[hybrid DFT (HSE06)] Sc3AsTe3 [P2_1/m]: free path beyond which half of the heat is carried at 300 K by the Boltzmann equation in HSE06 = 36.4 nm, share of the heat-carrying phonons' scattering that is by four-phonon collisions at 300 K by the Boltzmann equation in HSE06 = 5.3 %
[SOGGA] ZrTaS2Te2 [P3m1] (remark: doubtful: it includes the strain energy of another functional's geometry): formation energy = -0.9 eV/atom
[DFT (r2SCAN)] Zr3Ge [I-4]: states at the Fermi level = 1.07 per eV per atom
[r²SCANh] La2ZnO4 [Pnma] (remark: without LO-TO splitting): highest zone-center phonon = 672 cm-1
[DFT (r2SCAN)] LaPdZnAl2 [Imm2]: field gradient Vzz (La) = 8.41 ×10²¹ V/m², field gradient's asymmetry (La) = 0.27, quadrupole coupling size (La) = 41.9 MHz, highest NQR line (La) = 8.91 MHz, field gradient Vzz (Pd) = 1.71 ×10²¹ V/m², field gradient's asymmetry (Pd) = 0.35
[DFT (r2SCAN)] KNaSn2F6 [R3]: energy above hull = 53 meV/atom, cohesive energy = 4.01 eV/atom, density = 3.73 g/cm³, formation energy with spin-orbit coupling = -2.628 eV/atom
[DFT (r2SCAN)] Sc6ZnP2S3 [C2/m]: resistivity times mean free path along worst axis = 39.3 ×10⁻¹⁶ Ω m²
[r²SCAN with HSE06 band edges] SrHfSi3O9 [P-6c2], Nb on Hf's site: zero phonon line (hole capture at charge 0) = 4.05 eV, relaxation energy (hole capture at charge 0) = 1.13 eV, mean phonon energy (hole capture at charge 0) = 89 meV, lower bound on the Huang Rhys factor (hole capture at charge 0) = 12.7, emission peak if radiative (hole capture at charge 0) = 2.91 eV